Calculated properties

crystal	symmetry	case	experimental value	theory	remark	result
Cu3GeS2Se2	#42	-	-	DFT (r2SCAN)	-	interband part of Im ε(ω) at a photon energy of 3 eV 4.2; interband part of Im ε(ω) at a photon energy of 5 eV 6.9
CLaN2O2Y	#156	under 10 GPa	-	DFT (PBEsol)	-	softest optical mode frequency at q = 0 (negative if unstable) 101.3 cm-1
Ba2P2Sn	#14	-	-	r²SCAN+rVV10	-	Bader partial charge averaged over Ba sites 1.33 e; Bader partial charge averaged over Sn sites 0.20 e; Bader partial charge averaged over P sites -1.42 e
2H-S2Sn	-	conduction electrons	-	r²SCAN+SOC	-	Seebeck coefficient (1e+18 cm⁻³ doping, 300 K) -568 uV/K; Seebeck coefficient (1e+19 cm⁻³ doping, 300 K) -371 uV/K; Seebeck coefficient (1e+20 cm⁻³ doping, 300 K) -185 uV/K; Seebeck coefficient (1e+21 cm⁻³ doping, 300 K) -52 uV/K
Sc2TiCo3	Cmmm	-	-	DFT (r2SCAN)	-	elastic constant C44 71.5 GPa; elastic constant C55 71.7 GPa; elastic constant C66 79.7 GPa
NO2TaTi2	#38	-	-	DFT (r2SCAN)	-	E_f -2.31 eV atom⁻¹
ScSi	#62	lattice parameters set to TiSi values	unstrained ScSi (Cmcm): band gap = 0 eV (metallic, no gap)	LDA (VWN)	-	calculated VBM–CBM gap 0.00 eV
Li2HgSiSe4	Pmn21	-	-	r²SCAN+rVV10	-	E_f -0.83 eV atom⁻¹
C13H14FIN2	#2	-	-	r²SCAN+rVV10	-	elastic constant C24 -1.4 GPa; elastic constant C25 0.2 GPa; elastic constant C26 1.2 GPa; elastic constant C34 1.2 GPa; elastic constant C35 -2.9 GPa; elastic constant C36 -1.4 GPa
FePtZr4	#124	-	-	DFT (r2SCAN)	-	Fermi-level DOS including spin-orbit effects 1.23 per eV per atom; atomization energy per atom with SOC 5.75 eV atom⁻¹
La2O5Si	#15	-	-	DFT (r2SCAN)	-	directionally averaged linear thermal expansion coefficient α_L at 1000 K 9.4 ×10⁻⁶ K⁻¹; directionally averaged linear thermal expansion coefficient α_L at 1300 K 9.5 ×10⁻⁶ K⁻¹
C18H12N2O2	P-1	-	-	r²SCAN+rVV10	-	d_NN(H–N) 1.03 Å; d_NN(C–H) 1.08 Å; d_NN(C–O) 1.24 Å; minimum C–C interatomic distance 1.38 Å; d_NN(C–N) 1.38 Å
TbIr3B2	P6/mmm	holes	-	r²SCAN+SOC	The undoped crystal's own electrons and holes change the coefficient by 10 μV/K or more up to 10²¹ per cm³ at 300 K, up to 10²¹ at 600 K and up to 10²¹ at 900 K, and the second set's often at heavier doping and lower temperature too. Those values, of which some even have their sign reversed, hang on the overlap, and on giving electrons and holes the same relaxation time. r2SCAN can close a real gap. In the DFT code and without spin-orbit coupling, HSE06 gives these bands no gap	Seebeck coefficient (1e+18 cm⁻³ doping, 600 K) -21 uV/K; Seebeck coefficient (1e+19 cm⁻³ doping, 600 K) -21 uV/K; Seebeck coefficient (1e+20 cm⁻³ doping, 600 K) -21 uV/K; Seebeck coefficient (1e+21 cm⁻³ doping, 600 K) -20 uV/K
AsPd8Te2	#12	-	-	DFT (r2SCAN)	-	electronic DOS at the Fermi energy 0.37 per eV per atom
luzonite-type As4GaIn3	#215	hole carriers	-	HSE06+SOC	-	maximum S²σ/τ at room temperature 7.3 ×10¹⁰ W/(m K² s); maximum S²σ/τ at 600 K 27 ×10¹⁰ W/(m K² s); maximum S²σ/τ at 900 K 56 ×10¹⁰ W/(m K² s)
Ba2Pd4SnSb3	P-4m2	-	-	DFT (r2SCAN)	-	density 8.04 g/cm3